{"compound": "amorphous La-Hf-Si-O-N (cation ratio La:Hf:Si = 46:38:16, N/(N+O) = 0.06)", "method": "r2SCAN+rVV10", "remark": "a learned potential made the glass; this method failed its lab check; its conductivities tend to be low", "κAF(100 K) [W m-1 K-1]": 0.375, "κAF(150 K) [W m-1 K-1]": 0.497, "κAF(200 K) [W m-1 K-1]": 0.582, "κAF(250 K) [W m-1 K-1]": 0.642, "κAF(400 K) [W m-1 K-1]": 0.733, "κAF(500 K) [W m-1 K-1]": 0.761}
{"compound": "NiBe2B", "space_group": "Pnma", "method": "r2SCAN", "E_form [eV atom⁻¹]": -0.23}
{"compound": "C₂₆H₂₄Cl₆N₂O₂Pt", "space_group": "#2", "method": "r2SCAN+rVV10", "principal EFG component Vzz at the N site [×10²¹ V/m²]": 2.56, "ηQ(N)": 0.22, "magnitude of CQ(N) [MHz]": 1.27, "highest N NQR frequency [MHz]": 1.02, "principal EFG component Vzz at the O site [×10²¹ V/m²]": -14.4, "ηQ(O)": 0.77}
{"compound": "SrMg2O3", "space_group": "Immm", "method": "HSE06", "calculated VBM–CBM gap [eV]": 4.98}
{"compound": "titanium copper germanide TiCuGe", "space_group": "#139", "method": "r2SCAN", "shear modulus of elasticity [GPa]": 82.4, "E [GPa]": 208, "ν": 0.26, "volumetric mass density [g cm⁻³]": 7.05, "bulk modulus under hydrostatic loading [GPa]": 146, "elastic anisotropy index Aᵁ": 0.44}
{"compound": "MnTl₂SiSe₄", "space_group": "#121", "method": "PET-OMat-S (machine-learned potential)", "remark": "not the ground state", "V/N [Å³ per atom]": 27.5}
{"compound": "aluminum titanium nitride AlTiN₂", "space_group": "#123", "method": "r2SCAN", "incompressibility [GPa]": 279}
{"compound": "YCo₅ intermetallic", "space_group": "#191", "method": "r2SCAN", "yttrium 4d occupation number per atom": 2.4, "DOS-weighted average of E − EF over occupied Y 4d states [eV]": -2.83, "cobalt 3d occupation number per atom": 7.7, "DOS-weighted average of E − EF over occupied Co 3d states [eV]": -2.85}
{"compound": "gallium hafnium nitride Ga₂Hf₅N₃", "space_group": "#166", "system": "(0001) facet, top layer Hf, then N and, on the other side, top layer Ga, then Hf and N", "method": "r2SCAN", "surface energy γ̄ (mean of top and bottom surfaces) [J m-2]": 2.44, "average isotropic surface stress (positive = tensile) [N/m]": 2.4}
{"compound": "Cd2SeS", "space_group": "P3m1", "system": "S on Cd's site, site 1b at 1/3 2/3 0.48", "method": "r2SCAN+rVV10 with HSE06 band edges", "(2+/+) double donor level above the valence band [eV]": 0.15, "(2+/+) double donor level below the conduction band [eV]": 1.59, "(+/0) donor level above the valence band [eV]": 0.56, "(+/0) donor level below the conduction band [eV]": 1.18, "(0/−) acceptor level above the valence band [eV]": 1.12, "(0/−) acceptor level below the conduction band [eV]": 0.61}
{"compound": "SrCuVSe3", "space_group": "P21/m", "method": "r2SCAN", "PDOS(EF) of strontium 4d orbitals per eV per atom of Sr": 0.037, "PDOS(EF) of copper 3d orbitals per eV per atom of Cu": 0.17, "PDOS(EF) of vanadium 3d orbitals per eV per atom of V": 1.45, "PDOS(EF) of selenium 4p orbitals per eV per atom of Se": 0.14}
{"compound": "MoCo₆Ti₅ intermetallic", "space_group": "#65", "method": "PBEsol", "lowest Γ-point phonon frequency excluding acoustic modes (imaginary reported as negative) [cm⁻¹]": 94.41}
{"compound": "Y₂NiZn intermetallic", "space_group": "#11", "method": "r2SCAN", "EPC constant λ": 0.55, "share of the total EPC constant due to the three lowest-frequency phonon branches [%]": 34, "Tc [K]": 1.3, "anisotropic superconducting transition temperature [K]": 1.4, "McMillan superconducting critical temperature [K]": 1.5, "Tc (Allen-Dynes) [K]": 1.5}
{"compound": "barium gallium bismuth antimonide Ba₂GaBiSb", "space_group": "#59", "method": "r2SCAN+rVV10", "PDOS(EF) of barium 5d orbitals per eV per atom of Ba": 0.40, "PDOS(EF) of gallium 4s orbitals per eV per atom of Ga": 0.072, "PDOS(EF) of gallium 4p orbitals per eV per atom of Ga": 0.80, "PDOS(EF) of bismuth 6s orbitals per eV per atom of Bi": 0.027, "PDOS(EF) of bismuth 6p orbitals per eV per atom of Bi": 0.22, "PDOS(EF) of antimony 5s orbitals per eV per atom of Sb": 0.002}
{"compound": "Mn₂RhPt₉ intermetallic", "space_group": "#123", "method": "r2SCAN", "magnetization M [Bohr magnetons per atom]": 0.00}
{"compound": "strontium manganese nitride Sr₅Mn₂N₆", "space_group": "#15", "system": "(11-1) facet, top layer Sr (out of SrN), then N (out of SrN) and Sr, from the bulk band edges", "method": "HSE06", "conduction band minimum below the vacuum level [eV]": 2.33}
{"compound": "Sr₂Zn₇Ga intermetallic", "space_group": "#115", "method": "r2SCAN", "principal EFG component Vzz at the Sr site [×10²¹ V/m²]": 1.66, "ηQ(Sr)": 0.40, "magnitude of CQ(Sr) [MHz]": 12.3, "highest Sr NQR frequency [MHz]": 2.02, "principal EFG component Vzz at the Ga site [×10²¹ V/m²]": -3.59, "ηQ(Ga)": 0.00}
{"compound": "C₅H₆N₃NaO₇(101)", "space_group": "#11", "system": "top layer Na, then H₂N, from the bulk band edges", "method": "r2SCAN+rVV10", "surface ionization energy [eV]": 6.51}
{"compound": "C₂BiSbO₆", "space_group": "#160", "method": "r2SCAN+rVV10", "V/N [Å³ per atom]": 13.0}
{"compound": "scandium gallium oxide ScGaO₃", "space_group": "#160", "method": "r2SCAN", "magnetization M [Bohr magnetons per atom]": 0.00}
{"compound": "MgCd3Te4", "space_group": "P-43m", "method": "r2SCAN+rVV10", "mass-specific isochoric heat capacity at 298 K [J g⁻¹ K⁻¹]": 0.221}
{"compound": "Im-3m Cs(111) on Fm-3m AcH2(111)", "method": "r2SCAN+rVV10", "work of separation [J m-2]": 0.295, "shortest interfacial contact distance [angstrom]": 3.21, "V_CPD [eV]": -0.329}
{"compound": "B₄PAsSb₂", "space_group": "#160", "method": "PBEsol", "remark": "without LO-TO splitting", "highest optical phonon frequency at Γ [cm⁻¹]": 759}
{"compound": "EuBaI₂Br₂", "space_group": "#13", "method": "HSE06", "calculated smallest valence-to-conduction band separation at the same k-point [eV]": 3.68, "calculated band-gap energy (incl. SOC) [eV]": 3.39}
{"compound": "CuAsO₄", "space_group": "#109", "method": "r2SCAN", "ab-plane hole mass [mₑ]": 1.4, "hole effective mass along the c axis [mₑ]": 6.5}
{"compound": "potassium vanadium fluoride K₅V₃F₁₄", "space_group": "#66", "method": "r2SCAN+U", "calculated smallest valence-to-conduction band separation at the same k-point [eV]": 1.56}
{"compound": "indium aluminum fluoride InAl₂F₉", "space_group": "#150", "method": "r2SCAN", "remark": "signs depend on the cell's orientation", "piezoelectric coefficient d11 [pC/N]": 3.1, "piezoelectric coefficient d14 [pC/N]": -1.5}
{"compound": "Y2CoInC", "space_group": "P4/mmm", "method": "r2SCAN", "incompressibility [GPa]": 95}
{"compound": "Ba3MgPa2O9", "space_group": "P-3m1", "method": "r2SCAN", "barium 5p occupation number per atom": 5.9, "occupied Ba 5p band center relative to the valence band maximum [eV]": -11.43, "protactinium 6d occupation number per atom": 1.8, "occupied Pa 6d band center relative to the valence band maximum [eV]": -3.04, "protactinium 5f occupation number per atom": 1.6, "occupied Pa 5f band center relative to the valence band maximum [eV]": -1.78}
{"compound": "PN2H", "space_group": "P212121", "system": "(001) surface, ending in H over N and P", "method": "r2SCAN", "Δz of surface H (positive away from the slab center) [angstrom]": 0.60}
{"compound": "P213 RhSi(110) on P21/c La2SiO5(010)", "method": "r2SCAN+rVV10 with HSE06 band edges", "remark": "this method failed a lab check: a barrier's change between two metals on one substrate", "barrier height ΦBn [eV]": 2.66, "barrier height ΦBp [eV]": 3.58}
{"compound": "Na₂KBO₃", "space_group": "#59", "method": "r2SCAN", "principal EFG component Vzz at the K site [×10²¹ V/m²]": -3.98, "ηQ(K)": 0.03, "magnitude of CQ(K) [MHz]": 5.80, "highest K NQR frequency [MHz]": 2.90, "principal EFG component Vzz at the Na site [×10²¹ V/m²]": 0.84, "ηQ(Na)": 0.54}